Simulation summary

According to PET-OMat-S+D3(BJ) (machine-learned potential), carbonyl sulphide (R3m) has a unit cell volume (hexagonal axes) of 191.1 Å³ and a number of atoms in the cell of 9.

According to r2SCAN meta-GGA, YScIn2N4 (Cm) has a unit cell volume of 206.2 Å³, a number of atoms in the cell of 16 and a volume per atom of 12.89 Å³.

At the DFT (PBEsol) level, Ag3Al2GaSe6 (P31m) shows a unit cell volume (12 atoms) of 252.3 Å³.

According to PET-OMat-S (machine-learned potential), Mn3Ir (Pm-3m) has a unit cell volume of 50.47 Å³ and a number of atoms in the cell of 4.

According to DFT (PBEsol), Mg2HgCdSe4 (P31m) has a unit cell volume (24 atoms) of 657.3 Å³ and a volume per atom of 27.39 Å³.

At the DFT (PBE) level, Zr2TiO6 (P-3m1) shows a unit cell volume (9 atoms) of 95.46 Å³.

At the GFN1-xTB (tight binding) level, ordered In0.5Al0.5P (P-4m2) shows a unit cell volume (8 atoms) of 190.6 Å³.

At the r2SCAN+rVV10 level, Ga3BN4 (Cm) shows a unit cell volume (16 atoms) of 157.9 Å³.

At the r2SCAN meta-GGA level, TaFeP (Pnma) shows a unit cell volume of 149.2 Å³, a number of formula units Z of 4 and a volume per atom of 12.43 Å³.

According to DFT-LDA, TiVNbN3 (P3m1) has a unit cell volume of 55.48 Å³ and a number of atoms in the cell of 6.

According to r2SCAN+D3(BJ)-ATM, Ga7P2As2Sb3 (R3m) has a unit cell volume (hexagonal axes, 42 atoms) of 1019 Å³ and a volume per atom of 24.27 Å³.

According to PBE+D3(BJ), As2O2BrI (P4mm) has a unit cell volume of 113.0 Å³, a number of formula units Z of 1 and a volume per atom of 18.83 Å³.

At the r2SCAN meta-GGA level, BaGaSi (P-6m2) shows a unit cell volume of 80.20 Å³, a number of formula units Z of 1 and a volume per atom of 26.73 Å³.

According to PET-OMAD-S (machine-learned potential), NbTi3Al4 (P4/mmm) has a unit cell volume of 127.3 Å³ and a number of atoms in the cell of 8.

According to revPBE, V4Pd2AlBi (Cm) has a unit cell volume (16 atoms) of 256.6 Å³.

According to vdW-DF2, K2MgGeS4 (I-42m) has a unit cell volume of 411.6 Å³ and a number of formula units Z of 2.